First-principles data

| Formula | Space group | Method | Result |
|---|---|---|---|
| hexagonal Na2LiBe3As3 | P-6m2, hexagonal | r2SCAN+rVV10 | unit cell volume (9 atoms) 159.8 Å³ |
| trigonal RbBaSbCl6 | P312, trigonal | PBEsol | unit cell volume (9 atoms) 329.6 Å³ |
| rhombohedral Lu2Ni15Zn2 | R-3m, rhombohedral | r²SCAN | unit cell volume (hexagonal axes) 698.2 Å³; number of formula units Z 3; volume per atom 12.25 Å³ |
| rhombohedral InBiO2 | R-3m, rhombohedral | r2SCAN+D3(BJ)-ATM | unit cell volume (hexagonal axes, Z = 3) 199.9 Å³ |